First-principles data

| Formula | Functional | Remark | Log10 of the doping limit per cm³ |
|---|---|---|---|
| GaAs with Zn impurities at 10^17 cm⁻³, grown at 800 °C under conditions corresponding to 0 on a scale from anion-poor (0) to anion-rich (1) | r2SCAN | in holes, at the solubility limit | 19.81 |